Calculated properties

A (10-1)-oriented surface of monoclinic NiPZr2 (P21/m, monoclinic) (outermost layer 2 Zr, subsurface NiP) was studied in r2SCAN, where its perpendicular relaxation of the outermost zirconium atoms away from the slab's central plane equals -0.13 angstrom.